crystal & space group & system & theory & result \\
\hline
CuPtTe$_{4}$ & P2/m & - & r2SCAN+rVV10 & width of hyperbolic range 0.00 eV; mean interband ε2 from 800 to 2500 nm 31 \\
VO & C2/m & - & r2SCAN+DMFT at 600 K & magnetic ions' share of the states at the poorer edge of the gap by DMFT, taken as 0 if there is no gap or a wide band sets it 0.00 % \\
NpNi$_{2}$Ge$_{2}$ & P4/mmm & +1% strain applied along the [001] axis & HSE & net magnetic moment 0.00 μB per atom \\
PdTaF6 & C2/m & sheet, 2 layers & r²SCAN & computed band gap 0.00 eV \\
Li2SrThCl8 & P2/m & - & r2SCAN+rVV10 & electron density of states mass 19 m_e; effective density of conduction states at 300 K 2.1e+21 per cm³; distance to the next conduction band 0.00 eV; hole mass 13 m_e; hole density of states mass 16 m_e; effective density of valence states at 300 K 1.6e+21 per cm³ \\
Ba$_{3}$InSe$_{4}$Br & I4/mcm & Sn$_\text{In}$, at the chemical potential limit most favorable to the defect & r2SCAN+rVV10 with HSE06 band edges & formation energy with Fermi level at valence band top (charge +1) -1.25 eV; formation energy with Fermi level at valence band top (charge 0) 0.93 eV; formation energy with Fermi level at valence band top (charge -1) 3.18 eV \\
HP-clinoenstatite MgSiO$_{3}$ & - & Nb$_\text{Si}$, 1-in-8 replacement & r²SCAN & net spin moment of the cell 1 μB \\
Co$_{5}$Ni$_{4}$Pt$_{4}$ & I4/m & - & r²SCAN & field gradient Vzz (Ni) 1.32 ×10²¹ V/m²; field gradient's asymmetry (Ni) 0.32; quadrupole coupling size (Ni) 5.18 MHz; highest NQR line (Ni) 2.63 MHz \\